zinc-blende ZnS (space group F-43m) | r²SCAN | unit-cell volume: 156.5 Å³ | number of atoms in the cell: 8 | volume per atom: 19.56 Å³
Al$_2$Ga$_3$La$_3$O$_{14}$Sn (space group No. 150) | r²SCAN | unit-cell volume: 302.2 Å³ | number of atoms in the cell: 23 | volume per atom: 13.14 Å³
Co$_5$Fe$_4$Pd$_4$ (space group No. 87) | EAM (force field) | unit-cell volume: 326.6 Å³ | number of formula units Z: 2
ZrSiC2 (space group P63mc) | MACE-MPA-0 (machine-learned potential) | unit-cell volume (8 atoms): 108.1 Å³
NaNbO2 (space group P63/mmc) | r²SCAN | unit-cell volume (8 atoms): 87.04 Å³
CdSe (space group P3221) | HSE06+D3 (remark: doubtful) | unit-cell volume (6 atoms): 152.2 Å³
CrCu$_2$GeSe$_4$ (space group No. 31) | GGA-PBEsol | unit-cell volume (16 atoms): 345.5 Å³
AgAl$_4$Ca (space group No. 216) | mBEEF | unit-cell volume: 471.7 Å³ | number of formula units Z: 4